Computed values

Compound & Space group & Theory & Energy above the hull (EAH) [meV per atom] & Cohesive energy E_c [eV per atom] & DOS at E_F [per eV per atom] & Unrenormalized Sommerfeld coefficient γ_0 [mJ/(mol K²)] & Calculated density [g/cm³] & Formation energy with SOC [eV per atom] \\
\hline
Ba₂Ag₄SbAs₃ & P4̄m2 & r²SCAN & 37 & 3.23 & 0.31 & 7.3 & 7.18 & -0.556 \\